## Ca4LuO(BO3)3 (lutetium calcium oxyborate) in No. 8
DFT (r2SCAN) results
remark: signs depend on the cell's orientation
ionic contribution to the Pockels coefficient r62: -0.61 pm/V
ionic contribution to the Pockels coefficient r21: -0.22 pm/V
ionic contribution to the Pockels coefficient r33: 0.70 pm/V
ionic contribution to the Pockels coefficient r11: 0.59 pm/V
ionic contribution to the Pockels coefficient r42: -0.42 pm/V
ionic contribution to the Pockels coefficient r31: 0.48 pm/V